DFT results

According to r2SCAN+U, NiCd$_2$O$_4$ [No. 91] (temperature: 600, carriers: holes, doping: 19) has an effective polar-optical-phonon (POP) energy of 35 meV and a longitudinal elastic modulus (AMSET input) of 185 GPa.